Calculated properties

1. Cs2UIBr5 in I4mm, No. 107: r2SCAN+U computed direct gap Eg^dir 1.71 eV, computed band-gap energy (incl. SOC) 1.50 eV
2. C3H4BrCdN3S in P21/c, No. 14: r2SCAN+rVV10 second-order elastic constant C44 11.6 GPa, second-order elastic constant C55 6.6 GPa, second-order elastic constant C66 0.3 GPa, second-order elastic constant C15 6.2 GPa, second-order elastic constant C25 3.2 GPa, second-order elastic constant C35 2.5 GPa
3. Pd2AuGa in Fmmm, No. 69: r²SCAN Fermi-level density of states g(EF) in the presence of SOC 0.14 per eV per atom
4. CsTl2FeCl5 in I4/mcm, No. 140: HSE06 largest unsigned sphere-projected magnetic moment among iron sites 3.49 Bohr magnetons